DFT results

compound & symmetry & system & method & remark & result & measured \\
\hline
tetragonal SrNiAuP & P4/nmm & - & r2SCAN meta-GGA & - & plasma frequency ωp 4.52 eV; root-mean-square Fermi velocity 5.71 ×10⁵ m/s; ρ·λ 15.5 ×10⁻¹⁶ Ω m²; smallest intraband plasma frequency 1.57 eV; max. plasma freq. 5.43 eV; ρ0λ along the best axis 11.1 ×10⁻¹⁶ Ω m² & - \\
Sc2RhPd & P4/mmm & - & r2SCAN meta-GGA & - & ratio of absorption cross-section to particle volume for a small sphere suspended in water at wavelengths of 400 to 700 nm 26 μm²/μm³; ratio of absorption cross-section to particle volume for a small sphere suspended in water at wavelengths of 700 to 1350 nm 7.1 μm²/μm³ & - \\
CaSc2Ag3 & P4/mmm & - & r2SCAN meta-GGA & - & average Ca Bader charge 1.32 e; average Sc Bader charge 1.54 e; average Ag Bader charge -1.47 e & - \\
Nb3Sb–6H-SiC(000-1) interface & - & - & r²SCAN with HSE06 band edges & this method failed its lab check & n-type Schottky barrier height 1.14 eV; p-type Schottky barrier height 1.77 eV & - \\
orthorhombic La3Ag & Imm2 & - & r2SCAN meta-GGA & - & ε′(633 nm) -14; imaginary dielectric function ε2(633 nm) 18 & - \\
orthorhombic NdDyCr2O8 & F222 & - & r²SCAN+U shifted to the HSE06 gap & - & refractive index n along [100] at λ = 589 nm 2.60; RI at 589 nm (along b) 2.39; nc(589 nm) 2.42 & - \\
ZnHg4Se4Te & I-4m2 & - & Stillinger-Weber (force field) & - & lowest optical phonon frequency at Γ (imaginary shown as negative) 32.37 cm⁻¹ & - \\
LaPdAu2Zn2 & Cmmm & - & r2SCAN meta-GGA & - & ΔEf -0.61 eV/atom & - \\
orthorhombic Pt5Al2Si & Pbam & - & r2SCAN meta-GGA & - & main component Vzz of the EFG tensor at Al 1.96 ×10²¹ V/m²; electric field gradient asymmetry η at the aluminum nucleus 0.08; Al NQCC (absolute value) 6.95 MHz; Al NQR frequency ν_NQR (highest line) 2.08 MHz; main component Vzz of the EFG tensor at Si 3.59 ×10²¹ V/m²; electric field gradient asymmetry η at the silicon nucleus 0.61 & - \\
Sc2HfSnC & P4/mmm & - & HSE06 hybrid DFT & - & lowest optical phonon frequency at Γ (imaginary shown as negative) 120.8 cm⁻¹ & - \\
triclinic TlNbI3Br2Cl & P1 & - & G0W0 with spin-orbit coupling & - & calculated bandgap energy 1.93 eV & - \\
RhIr2B2 & P21/m & - & r2SCAN meta-GGA & - & main component Vzz of the EFG tensor at Rh 1.35 ×10²¹ V/m² & - \\
orthorhombic Y2NiAuAl4 & Amm2 & - & r2SCAN meta-GGA & - & plasma frequency ωp 3.56 eV; root-mean-square Fermi velocity 6.48 ×10⁵ m/s; ρ·λ 25.6 ×10⁻¹⁶ Ω m²; smallest intraband plasma frequency 2.61 eV; max. plasma freq. 4.19 eV; ρ0λ along the best axis 18.5 ×10⁻¹⁶ Ω m² & - \\
orthorhombic Hf2TiAl & Pmma & - & r2SCAN meta-GGA & - & interband ε2 at 3 eV 15; interband ε2 at 5 eV 10 & - \\
rhombohedral Cs4HgZnP2 & R-3m & - & HSE06 hybrid DFT & - & ΔEf -0.34 eV/atom & - \\
monoclinic NiSnSbO6 & C2/c & - & r²SCAN+U & - & shear modulus 70.2 GPa; Young's modulus (Y) 181 GPa; Poisson coefficient 0.29; ρ 6.34 g/cc; bulk modulus of elasticity 133 GPa; universal anisotropy index (5G_V/GR + KV/KR − 6) 0.68 & - \\
hexagonal GST-225 & P-3m1 & - & r²SCAN+rVV10 & - & mean linear thermal expansivity at 100 K 15.6 ×10⁻⁶ K⁻¹; mean linear thermal expansivity at 200 K 17.0 ×10⁻⁶ K⁻¹; mean linear thermal expansivity at 300 K 17.2 ×10⁻⁶ K⁻¹; mean linear thermal expansivity at 400 K 17.3 ×10⁻⁶ K⁻¹; mean linear thermal expansivity at 500 K 17.3 ×10⁻⁶ K⁻¹ & Ge2Sb2Te5 (phase not stated): linear thermal expansion coefficient 23.5 10⁻⁶/K (300 to 900 K) \\
CsCoAsCl6 & C2 & - & r²SCAN+U+rVV10 & - & formation energy relative to the convex hull 85 meV/atom; ρ 2.89 g/cc & - \\
NiRu2Pt2 & I4/mmm & - & r2SCAN meta-GGA & - & interband ε2 at 3 eV 18; interband ε2 at 5 eV 5.7 & - \\
tetragonal Y2HfP3 & I4/mmm & - & HISS+SOC & - & average DOS within approximately ±0.4 eV of the Fermi level 0.204 states/eV per atom & - \\
cubic TiNi5 & F-43m & - & EAM (force field) & - & lowest optical phonon frequency at Γ (imaginary shown as negative) 29.05 cm⁻¹ & - \\
AlP(110) deposited on TlBr(110) & - & - & r²SCAN+rVV10 & - & work of separation per unit area 0.856 J/m²; closest atomic contact across the interface 2.49 angstrom; interface dipole (ID) 1.21 eV & - \\
MnxCo1−xB (x = 0.75) & Pnma & chemically disordered alloy & r2SCAN meta-GGA & - & average volume per atom 8.2 Å³ per atom & - \\
trigonal PbSi2Ge3 & P3m1 & - & r2SCAN meta-GGA & - & average volume per atom 24.4 Å³ per atom & - \\